Computed values

With LDA, we obtain for CuWS4 in P-1 a unit-cell volume of 213.7 Å³, a number of formula units Z of 2 and a volume per atom of 17.81 Å³.
With PBE, we obtain for CoScTe in F-43m a unit-cell volume of 222.2 Å³, a number of atoms in the cell of 12 and a volume per atom of 18.52 Å³.